DFT results

## Sc2P (space group P4/nmm, #129)
r²SCAN results
calculated VBM–CBM gap: 0.00 eV

## MgNiPd2 (space group P4/mmm)
r²SCAN results
ρλ along the worst axis: 20.3 ×10⁻¹⁶ Ω m²

## Ca2CrN3 (space group P-1)
r²SCAN results
elastic tensor component C24: 2.0 GPa
elastic tensor component C25: -0.2 GPa
elastic tensor component C26: 4.2 GPa
elastic tensor component C34: 16.2 GPa
elastic tensor component C35: 3.9 GPa
elastic tensor component C36: 6.3 GPa

## NaGaCr2O8 (space group C2/m), electrons
r²SCAN+SOC results
maximum power factor per unit relaxation time (PF/τ) at 300 K: 12 ×10¹⁰ W/(m K² s)
maximum power factor per unit relaxation time (PF/τ) at 600 K: 23 ×10¹⁰ W/(m K² s)
maximum power factor per unit relaxation time (PF/τ) at 900 K: 26 ×10¹⁰ W/(m K² s)